Formula & Symmetry & Method & Remark & Net moment per formula unit [μB] \\
\hline
Nb8Fe7IrSb8 & No. 44 & DFT-r2SCAN & the magnetic order is undecided & 0.91 \\